Simulation summary

Formula, Space group, Theory, Result
cubic ZrRu3B, "Pm-3m, #221", r²SCAN, Zr 4d orbital occupancy per atom 2.7; band center ε_4d − EF of occupied Zr states -2.27 eV; Ru 4d orbital occupancy per atom 7.2; band center ε_4d − EF of occupied Ru states -2.43 eV; B 2p orbital occupancy per atom 2.4; band center ε_2p − EF of occupied B states -4.21 eV
orthorhombic Zr3SnN, "Cmcm, #63", r²SCAN, Zr 4d orbital occupancy per atom 2.9; band center ε_4d − EF of occupied Zr states -2.28 eV; Sn 5s orbital occupancy per atom 1.3; band center ε_5s − EF of occupied Sn states -8.23 eV; Sn 5p orbital occupancy per atom 3.0; band center ε_5p − EF of occupied Sn states -2.94 eV